When Ca₂Mg₂(CN₂)N₂ (#62) is calculated with DFT-HSE06, the magnetic moment per atom is 0.0 Bohr magnetons per atom. We ran DFT-r2SCAN on Pt2NiGa (P4/mmm) and found that its magnetic moment per atom is 0.2 Bohr magnetons per atom. We ran PBEsol+SOC on NbVF6 (I4/mmm) and found that its magnetic moment per atom is 0.0 Bohr magnetons per atom. When MnAuNiAl (#47) is calculated with DFT (LDA) (remark: not the ground state), the magnetic moment per atom is 0.8 Bohr magnetons per atom. We ran r2SCAN+rVV10 on ScZr₂NbFe₈ (#156) and found that its magnetic moment per atom is 1.2 Bohr magnetons per atom. When Fe2Ni2Ir (P2/m) is calculated with DFT-r2SCAN, the magnetic moment per atom is 0.9 Bohr magnetons per atom. We ran DFT-r2SCAN on TiPt₅Al (#123) and found that its magnetic moment per atom is 0.0 Bohr magnetons per atom. When Ni2B (I4/mcm) is calculated with DFT-r2SCAN, the magnetic moment per atom is 0.0 Bohr magnetons per atom.